Simulation summary

HSE12 gives Fe6In2SnPb3 in Imm2 (remark: not the ground state) a net magnetization of 1.41 μB per atom.
r²SCAN predicts that La2Ir2Cu in C2/c has an electronic DOS at the Fermi energy of 0.57 per eV per atom.
r²SCAN gives triclinic SnZnP2O7 in P-1, no. 2 an energy above the convex hull of 39 meV per atom, a cohesive energy of 4.94 eV/atom, a density of 3.87 g/cm^3 and an E_form (SOC) of -2.082 eV/atom.
r²SCAN predicts that Ca2Pd6Ge in C2/m has a colour parameter L* of 79, a color coordinate a* of 1, a CIE b* of 3 and a CIELAB chroma of 3.
r2SCAN+SOC predicts that AuCu5 in Cmmm has a calculated energy gap of 0.00 eV.
HSE gives a germanium substitutional on gallium paired with a vacancy on the gallium sublattice (Ge(Ga)–V(Ga)) in β-Ga2O3 in C2/m, no. 12 (remark: v_Ga can rearrange into a lower defect) an E_bind for Ge(Ga)⁺ + V(Ga)⁻ -> (Ge(Ga)-V(Ga))⁰ (positive means attraction) of 0.74 eV and an E_bind for Ge(Ga)⁺ + V(Ga)³⁻ -> (Ge(Ga)-V(Ga))²⁻ (positive means attraction) of 1.77 eV.
r²SCAN gives tetragonal PdNi3Ca2Sb4 in P-4m2, no. 115 a Ca 3d contribution to N(EF) in states per eV per Ca atom of 0.28, a Ni 3d contribution to N(EF) in states per eV per Ni atom of 0.63, a Pd 4d contribution to N(EF) in states per eV per Pd atom of 0.33, a Sb 5s contribution to N(EF) in states per eV per Sb atom of 0.065 and a Sb 5p contribution to N(EF) in states per eV per Sb atom of 0.41.
r²SCAN gives orthorhombic BiNiAs in Pmn21, no. 31 a Ni 3d orbital occupancy per atom of 8.8, a mean energy of the filled nickel 3d states measured from the Fermi level of -2.34 eV, a Bi 6s orbital occupancy per atom of 1.8, a mean energy of the filled bismuth 6s states measured from the Fermi level of -11.13 eV, a Bi 6p orbital occupancy per atom of 3.1 and a mean energy of the filled bismuth 6p states measured from the Fermi level of -3.34 eV.
r2SCAN+rVV10 predicts that orthorhombic Bi3SnBa2 in Pnma, no. 62 has a ρλ along the worst axis of 118 ×10⁻¹⁶ Ω m².
r²SCAN predicts that tetragonal Al14CdCaSr4 in I-42m, no. 121 has a cell volume per atom of 23.6 Å3/atom.
r²SCAN gives monoclinic ordered LiInSe1.5Te0.5 in C2, no. 5 a calculated energy gap of 1.95 eV.
r2SCAN with HSE06 band edges gives a chlorine substitutional on oxygen (Cl(O)) in orthorhombic BaNaP3O9 in P212121, no. 19 (Wyckoff position 4a at (0.01, 0.06, 0.93), chemical potentials most favourable to the defect) an energy of defect formation with the Fermi level at the gap centre of 1.75 eV.
r²SCAN gives antiperovskite AlHo3C a colour parameter L* of 74, a color coordinate a* of 1, a CIE b* of -6 and a CIELAB chroma of 6.
HSE06 + spin-orbit coupling gives trigonal Bi2O2S in P-3m1, no. 164 an intrinsic Seebeck coefficient at 900 K with DOS scattering of -821 μV K⁻¹.
r²SCAN predicts that tetragonal GaSc5Ge2 in I4/mcm, no. 140 has a C_abs/V of a small sphere in water (400–700 nm) of 19 μm²/μm³ and a C_abs/V of a small sphere in water (700–1350 nm) of 6.1 μm²/μm³.
r2SCAN+rVV10 predicts that a film of hexagonal BaAg5(0001) on tetragonal AlInP2(100) [zincblende (110)] has a shortest interatomic distance across the interface of 2.63 Å and a potential step due to the interface dipole of -1.83 eV.